Cd3MgTe2Se2 in Cmm2, #35; SCAN; unit cell volume: 495.6 Å³; number of formula units Z: 2
intermetallic Nb3VAu2 in P-1, #2; r2SCAN+rVV10; volume of the unit cell (Z = 2): 200.5 Å³
intermetallic Al2Cu in P-3m1, #164; LDA; conventional cell volume: 84.20 Å³; number of atoms in the cell: 6; volume per atom: 14.03 Å³
InTiMo2O6 (indium titanium molybdenum oxide) in Amm2, #38; r2SCAN0; conventional cell volume (20 atoms): 287.0 Å³; volume per atom: 14.35 Å³
Ag3Au2Sn in C2; r2SCAN+SOC; cell volume V (12 atoms): 217.8 Å³
(SF3)(BF4) in P213; HSE06+D3; conventional cell volume (Z = 4): 542.5 Å³; volume per atom: 15.07 Å³
Cu2In3 in P-3m1; PBEsol; unit cell volume (5 atoms): 94.71 Å³
BeZn4S3Se2 in R3m; PBEsol; volume of the conventional unit cell (hexagonal axes): 582.7 Å³; number of atoms in the cell: 30
TaS4 (tantalum sulfide) in P4/mcc, #124; r²SCAN; volume of the conventional unit cell: 188.6 Å³; number of atoms in the cell: 10
CrCu5P (chromium copper phosphide) in P4/mmm, #123; PBEsol (remark: not the ground state); volume of the conventional unit cell: 89.36 Å³; number of formula units Z: 1
Ca4Te3S in Pm-3m, #221; PBEsol; cell volume: 233.1 Å³; number of formula units Z: 1
Zn7STe6 in R-3m, #166; r²SCAN; conventional cell volume (hexagonal axes): 940.5 Å³; number of formula units Z: 3
C12H8CuN4O2 in P21, #4; r2SCAN+rVV10; volume of the conventional unit cell: 569.2 Å³; number of atoms in the cell: 54; volume per atom: 10.54 Å³
ZrS5 (zirconium sulfide) in Cmcm, #63; rev-vdW-DF2; volume of the unit cell: 532.8 Å³; number of atoms in the cell: 24; volume per atom: 22.20 Å³
PbTi3O7 (lead titanium oxide) in P21/m, #11; GFN1-xTB (tight binding); conventional cell volume: 235.0 Å³; number of atoms in the cell: 22; volume per atom: 10.68 Å³
Hg2CdF6 (mercury cadmium fluoride) in P42/mnm, #136; r²SCAN; unit-cell volume (Z = 2): 291.1 Å³